Simulation summary

GGA-PBE gives AgF4 [I41md] a volume of the conventional unit cell (20 atoms) of 301.4 Å³.

PET-OMAD-S (machine-learned potential) gives Rh2Zn [I4/mmm] a volume of the conventional unit cell (6 atoms) of 80.08 Å³ and a volume per atom of 13.35 Å³.

r²SCAN gives Sc8Te [I4/mmm] a unit cell volume of 432.9 Å³ and a number of atoms in the cell of 18.

GGA-PBEsol predicts that ordered Cd0.25Zn0.75S [P-4m2] has a unit cell volume (8 atoms) of 163.9 Å³.

LDA gives PbCdSSe [P-6m2] a unit-cell volume of 244.3 Å³ and a number of formula units Z of 2.

PET-OMat-S (machine-learned potential) predicts that CaAlNbIr2 [I-4m2] has a volume of the conventional unit cell (Z = 2) of 196.0 Å³.

r²SCAN gives Mn3NbOs [P21] a unit cell volume of 321.8 Å³, a number of atoms in the cell of 20 and a volume per atom of 16.09 Å³.

PW91 predicts that BaAl2PbO6 [P4/mmm] has a unit cell volume (Z = 1) of 117.6 Å³ and a volume per atom of 11.76 Å³.

SCAN predicts that NO2PbTa [P4mm] has a unit cell volume (5 atoms) of 68.92 Å³.

PET-OMat-S (machine-learned potential) gives RuPtPdNi [Pmmm] a cell volume V (Z = 1) of 55.69 Å³ and a volume per atom of 13.92 Å³.

GGA-PBE gives δ-AuSn a unit cell volume (4 atoms) of 95.49 Å³.

r²SCAN predicts that AlCr8 [I4/mmm] has a volume of the unit cell (Z = 2) of 207.6 Å³.

r²SCAN predicts that Al14Ba4TeZr4 [P-3m1] has a cell volume of 633.6 Å³ and a number of formula units Z of 1.

GGA-PBE predicts that LuPt4Zr [C2/m] has a volume of the unit cell (12 atoms) of 219.9 Å³ and a volume per atom of 18.33 Å³.

r2SCAN+rVV10 gives Ba6AgS5 [C2/m] a volume of the conventional unit cell of 798.7 Å³ and a number of formula units Z of 2.

r2SCAN+U predicts that HO4V2 [Pm] has a cell volume V (7 atoms) of 63.63 Å³.

PET-MAD-S 1.6 (machine-learned potential) gives ordered Hf0.5Ti0.5VZn6 [I4/mmm] a unit cell volume of 458.9 Å³ and a number of atoms in the cell of 32.

GGA-PBEsol predicts that AsGa [C2/m] has a cell volume V (8 atoms) of 183.7 Å³.

r²SCAN gives BaO8Si2Sr3 [P-1] a unit-cell volume of 402.4 Å³ and a number of formula units Z of 2.

r2SCANh gives MgSiAs2 [Pna21] a unit cell volume of 373.9 Å³, a number of formula units Z of 4 and a volume per atom of 23.37 Å³.

GGA-PBEsol gives K2PRb [Fm-3m] a unit cell volume (Z = 4) of 494.3 Å³.

GGA-PBEsol predicts that RhGe [Pnma] has a cell volume V (8 atoms) of 119.2 Å³.

GGA-PBEsol gives MgPt8Sc3Zr4 [Pm-3m] a cell volume (16 atoms) of 282.4 Å³.

r²SCAN predicts that CsHf2N3 [R-3m] has a cell volume (hexagonal axes, Z = 3) of 278.3 Å³.

r2SCAN+U gives FeMoO6Sr2 [P21/c] a volume of the conventional unit cell of 246.8 Å³ and a number of atoms in the cell of 20.

r²SCAN predicts that Bi2ClLuO4 [P4/mmm] has a cell volume V (8 atoms) of 131.8 Å³.

AM05 predicts that ordered Sn0.6Si0.4 [Imma] has a unit cell volume (20 atoms) of 575.4 Å³ and a volume per atom of 28.77 Å³.

rev-vdW-DF2 gives RbHSO4 [P1] a unit cell volume (Z = 1) of 102.9 Å³.

PET-OMat-S (machine-learned potential) gives CuF2 [P42/mnm] (remark: not the ground state) a unit cell volume (6 atoms) of 69.45 Å³.

r2SCAN+rVV10 predicts that Cu3Ga2Sb3 [P4/mmm] has a volume of the conventional unit cell of 152.5 Å³ and a number of atoms in the cell of 8.

r²SCAN gives La3N4P2Ta2 [I4/mmm] a unit cell volume (Z = 2) of 381.7 Å³ and a volume per atom of 17.35 Å³.

r²SCAN predicts that TiPtSi [P63mc] has a volume of the conventional unit cell (6 atoms) of 92.24 Å³.